Calculated properties

* Mg₃AsCl₃ (space group Pm, monoclinic): hybrid DFT (HSE06) unit-cell volume 203.4 Å³, number of formula units Z 1, volume per atom 29.06 Å³
* Sr₃Ga₃Ge₂TaO₁₄ (space group P321, trigonal): DFT (r2SCAN) unit-cell volume 312.4 Å³, number of atoms in the cell 23
* InAlO₃ (space group Cc, monoclinic): DFT (PBE) unit-cell volume (20 atoms) 309.5 Å³, volume per atom 15.47 Å³
* CuGa3As2Te2 (space group P-4m2): PET-OMat-S+D3(BJ) (machine-learned potential) unit-cell volume 199.2 Å³, number of atoms in the cell 8
* Ca₃Au₈ (space group Im-3m, cubic): MACE-MPA-0 (machine-learned potential) unit-cell volume 1026 Å³, number of atoms in the cell 44, volume per atom 23.32 Å³
* Pt₂GaO₆ (space group P4₂/mnm, tetragonal): DFT (PBEsol) unit-cell volume 188.5 Å³, number of formula units Z 2
* ordered Ga₀.₂₅In₀.₇₅As (space group Pmn2₁, orthorhombic): DFT (r2SCAN) unit-cell volume (16 atoms) 431.0 Å³
* Y₂AlN₃ (space group P6₃mc, hexagonal): optB88-vdW unit-cell volume 188.2 Å³, number of formula units Z 2
* SrPtNi (space group Imma, orthorhombic): DFT (r2SCAN) unit-cell volume (12 atoms) 219.1 Å³, volume per atom 18.26 Å³
* CoNi₃Al₄ (space group P4/mmm, tetragonal): hybrid DFT (HSE06) unit-cell volume (Z = 1) 94.73 Å³
* Ga₃P₂Sb (space group Imm2, orthorhombic): DFT (LDA) unit-cell volume (Z = 2) 264.6 Å³, volume per atom 22.05 Å³
* ScRhP (space group Pnma, orthorhombic): DFT (r2SCAN) unit-cell volume (Z = 4) 181.0 Å³